Simulation summary

When GdRh₂B₂C (space group I4/mmm) is calculated with r²SCAN, the energy above the ground-state hull is 0.0 meV per atom, the cohesive energy Ec is 6.47 eV/atom, the density of states at the Fermi level is 0.33 per eV per atom, the bare electronic specific heat coefficient γ is 4.68 mJ/(mol K²) and the calculated density is 8.88 g/cm^3.
We ran r²SCAN on PrRhC2 (space group Amm2) and found that its energy above the ground-state hull is 11 meV per atom, its density of states at the Fermi level is 0.18 per eV per atom, its bare electronic specific heat coefficient γ is 1.72 mJ/(mol K²) and its calculated density is 7.57 g/cm^3.
When TaMoS4 (space group Pmma) is calculated with PBEsol+DMFT, the electronic specific-heat coefficient γ is 5.868 mJ/(mol K²).
When NiIr₃O₆ (space group P2/m) is calculated with r2SCAN+U, the energy above the ground-state hull is 148 meV per atom, the density of states at the Fermi level is 0.32 per eV per atom, the bare electronic specific heat coefficient γ is 7.5 mJ/(mol K²), the calculated density is 11.02 g/cm^3 and the formation energy per atom including spin-orbit coupling is -0.910 eV/atom.
When B2 ScCd is calculated with r²SCAN, the entropy of lattice vibrations at 50 K is 12.0 J/(mol K), the entropy of lattice vibrations at 100 K is 32.2 J/(mol K), the entropy of lattice vibrations at 200 K is 61.4 J/(mol K), the entropy of lattice vibrations at 298 K is 80.2 J/(mol K), the entropy of lattice vibrations at 600 K is 114.2 J/(mol K) and the entropy of lattice vibrations at 1000 K is 139.6 J/(mol K).
When ScCo₂GaC (space group Cmcm) is calculated with r²SCAN, the energy above the ground-state hull is 73 meV per atom, the cohesive energy Ec is 5.08 eV/atom, the density of states at the Fermi level is 0.59 per eV per atom, the bare electronic specific heat coefficient γ is 6.95 mJ/(mol K²) and the calculated density is 6.44 g/cm^3.
We ran PBEsol+DMFT on La₂NiSi₃ (space group Pmm2) and found that its electronic specific-heat coefficient γ is 7.122 mJ/(mol K²).
When Ta₃Nb₂Al₆ (space group Cmmm) is calculated with PBEsol+DMFT, the electronic specific-heat coefficient γ is 11.09 mJ/(mol K²).
When LaIrAuGa₂ (space group P4/nmm) is calculated with r²SCAN, the energy above the ground-state hull is 27 meV per atom, the cohesive energy Ec is 4.80 eV/atom, the density of states at the Fermi level is 0.64 per eV per atom, the bare electronic specific heat coefficient γ is 7.60 mJ/(mol K²), the calculated density is 11.12 g/cm^3 and the formation energy per atom including spin-orbit coupling is -0.773 eV/atom.
We ran PBEsol+DMFT on a nanosheet of 1T''-vanadium ditelluride (VTe2) (thickness 1 layer) and found that its electronic specific-heat coefficient γ is 27.027 mJ/(mol K²).
We ran r²SCAN on Hf8MnNi2 (space group C2/m) and found that its energy above the ground-state hull is 85 meV per atom, its cohesive energy Ec is 5.89 eV/atom, its density of states at the Fermi level is 0.37 per eV per atom, its bare electronic specific heat coefficient γ is 9.7 mJ/(mol K²), its calculated density is 12.78 g/cm^3 and its formation energy per atom including spin-orbit coupling is -0.127 eV/atom.
When La₂AlN₃ (space group C2/c) is calculated with r²SCAN, the heat capacity at constant volume (50 K) is 24.6 J/(mol K), the heat capacity at constant volume (100 K) is 56.4 J/(mol K), the heat capacity at constant volume (200 K) is 97.2 J/(mol K), the heat capacity at constant volume (298 K) is 118.2 J/(mol K), the heat capacity at constant volume (600 K) is 139.8 J/(mol K) and the heat capacity at constant volume (1000 K) is 145.8 J/(mol K).
We ran r²SCAN on TaIrPd (space group Cmcm) and found that its energy above the ground-state hull is 22 meV per atom, its cohesive energy Ec is 6.97 eV/atom, its density of states at the Fermi level is 0.32 per eV per atom, its bare electronic specific heat coefficient γ is 2.28 mJ/(mol K²), its calculated density is 17.12 g/cm^3 and its formation energy per atom including spin-orbit coupling is -0.582 eV/atom.
We ran r²SCAN on HfNi₂Si₂ (space group P4/nmm) and found that its energy above the ground-state hull is 7 meV per atom, its cohesive energy Ec is 5.77 eV/atom, its density of states at the Fermi level is 0.36 per eV per atom, its bare electronic specific heat coefficient γ is 4.30 mJ/(mol K²), its calculated density is 8.80 g/cm^3 and its formation energy per atom including spin-orbit coupling is -0.765 eV/atom.
We ran r2SCAN+U on CsMnCl₃·2H₂O (space group Pcca) and found that its heat capacity at constant volume (50 K) is 68 J/(mol K), its heat capacity at constant volume (100 K) is 122 J/(mol K), its heat capacity at constant volume (200 K) is 168 J/(mol K), its heat capacity at constant volume (298 K) is 191 J/(mol K), its heat capacity at constant volume (600 K) is 220 J/(mol K) and its heat capacity at constant volume (1000 K) is 236 J/(mol K).
We ran r²SCAN on Zr₂Co₂Si (space group C2/c) and found that its energy above the ground-state hull is 105 meV per atom, its cohesive energy Ec is 5.61 eV/atom, its density of states at the Fermi level is 0.91 per eV per atom, its bare electronic specific heat coefficient γ is 10.70 mJ/(mol K²) and its calculated density is 7.17 g/cm^3.
We ran r²SCAN on Ba₂Cu₄GeSb₃ (space group P4̄m2) and found that its energy above the ground-state hull is 24 meV per atom, its cohesive energy Ec is 3.62 eV/atom, its density of states at the Fermi level is 0.33 per eV per atom, its bare electronic specific heat coefficient γ is 7.8 mJ/(mol K²), its calculated density is 7.08 g/cm^3 and its formation energy per atom including spin-orbit coupling is -0.503 eV/atom.
We ran PBEsol+DMFT on 2H-NbSe2 (space group P63/mmc) (remark: doubtful: a label or description may not fit the structure that was computed) and found that its electronic specific-heat coefficient γ is 8.397 mJ/(mol K²). Measurements on it find a Sommerfeld coefficient of 20.49 mJ/(mol K²).
When amorphous HfO₂-ZrO₂-Al₂O₃ (molar ratio 57.8:35.3:7) is calculated with r2SCAN+rVV10 (remark: a learned potential made the glass), the S_vib at T = 300 K is 2.29 k_B per atom and the zero-point energy per atom is 70.3 meV per atom.
We ran self-consistent phonons (a learned potential corrected by r2SCAN+U, on DFT's structure as the potential relaxed it when warm) on BiFeO₄ (space group I4₁md) and found that its SCPH lattice vibrational entropy at T = 300 K (r2SCAN+U-corrected ML potential) is 120.6 J/(mol K), its SCPH vibrational Helmholtz free energy at T = 300 K (r2SCAN+U-corrected ML potential) is 34.8 meV per atom, its average atomic volume Vat at 300 K within SCPH (MLFF corrected to r2SCAN+U) is 12.25 Å3/atom and its σ (anharmonicity, 300 K, SCPH, r²SCAN+U-corrected potential) is 0.23.
When AgPtSe4 (space group Imma) is calculated with r2SCAN+rVV10, the energy above the ground-state hull is 109 meV per atom, the cohesive energy Ec is 3.51 eV/atom, the density of states at the Fermi level is 0.32 per eV per atom, the bare electronic specific heat coefficient γ is 4.56 mJ/(mol K²), the calculated density is 7.15 g/cm^3 and the formation energy per atom including spin-orbit coupling is -0.153 eV/atom.
When YNiSi₃ (space group Cmmm) is calculated with r2SCAN, harmonic, at constant volume, the r²SCAN-calculated harmonic lattice heat capacity Cv at 298 K is 109.0 J/(mol K).
We ran r²SCAN on Pd8Pt2Ga (space group C2/m) and found that its energy above the ground-state hull is 10 meV per atom, its cohesive energy Ec is 4.47 eV/atom, its density of states at the Fermi level is 1.26 per eV per atom, its bare electronic specific heat coefficient γ is 32.7 mJ/(mol K²), its calculated density is 13.34 g/cm^3 and its formation energy per atom including spin-orbit coupling is -0.201 eV/atom.
We ran r²SCAN on LaNiGa (space group C2/m) and found that its energy above the ground-state hull is 9 meV per atom, its cohesive energy Ec is 4.41 eV/atom, its density of states at the Fermi level is 0.50 per eV per atom, its bare electronic specific heat coefficient γ is 3.54 mJ/(mol K²) and its calculated density is 7.19 g/cm^3.
When YLuCu₄O₈ (space group I4̄) is calculated with PBEsol+DMFT, the electronic specific-heat coefficient γ is 39.34 mJ/(mol K²).
When RbFeSe₂ (space group C2/c) is calculated with r2SCAN+rVV10, the heat capacity at constant volume (50 K) is 46.0 J/(mol K), the heat capacity at constant volume (100 K) is 72.4 J/(mol K), the heat capacity at constant volume (200 K) is 90.0 J/(mol K), the heat capacity at constant volume (298 K) is 95.2 J/(mol K), the heat capacity at constant volume (600 K) is 98.4 J/(mol K) and the heat capacity at constant volume (1000 K) is 99.2 J/(mol K).
When Ca₂RhAl₃ (space group R3̄m) is calculated with r²SCAN, the energy above the ground-state hull is 59 meV per atom, the cohesive energy Ec is 3.95 eV/atom, the density of states at the Fermi level is 0.45 per eV per atom, the bare electronic specific heat coefficient γ is 6.30 mJ/(mol K²) and the calculated density is 3.73 g/cm^3.
When Zr₃Si (space group P4₂/n) is calculated with r2SCAN, quasi-harmonic to first order, at constant pressure, with the electrons' part, if any, the r2SCAN isobaric heat capacity at 300 K is 96.0 J/(mol K).
When CaMg₄Ag (space group Pmma) is calculated with r²SCAN, the energy above the ground-state hull is 18 meV per atom, the cohesive energy Ec is 2.10 eV/atom, the density of states at the Fermi level is 0.44 per eV per atom, the bare electronic specific heat coefficient γ is 6.18 mJ/(mol K²) and the calculated density is 2.77 g/cm^3.
We ran r²SCAN on NaC₂O₃N₂H₃ (space group P2₁/m) and found that its heat capacity at constant volume (50 K) is 30 J/(mol K), its heat capacity at constant volume (100 K) is 67 J/(mol K), its heat capacity at constant volume (200 K) is 106 J/(mol K), its heat capacity at constant volume (298 K) is 134 J/(mol K), its heat capacity at constant volume (600 K) is 194 J/(mol K) and its heat capacity at constant volume (1000 K) is 229 J/(mol K).
When HfZrCB (space group P4/mmm) is calculated with GGA-PBEsol, the lowest optical phonon frequency at Γ (imaginary shown as negative) is 170.5 cm⁻¹, the mean linear thermal expansivity at 300 K is 5.849 ppm/°C, the in-plane (⊥ c) coefficient of linear thermal expansion at 300 K is 5.641 ppm/°C, the αc at 300 K is 6.266 ppm/°C, the mean Gruneisen parameter ⟨γ⟩ (300 K) is 1.474 and the CP(T = 300 K) is 78.80 J/(mol K).
We ran r2SCAN+rVV10 on KGd₂CuSe₄ (space group Cmcm) and found that its heat capacity at constant volume (50 K) is 82.4 J/(mol K), its heat capacity at constant volume (100 K) is 150.4 J/(mol K), its heat capacity at constant volume (200 K) is 184.8 J/(mol K), its heat capacity at constant volume (298 K) is 192.8 J/(mol K), its heat capacity at constant volume (600 K) is 197.6 J/(mol K) and its heat capacity at constant volume (1000 K) is 199.2 J/(mol K).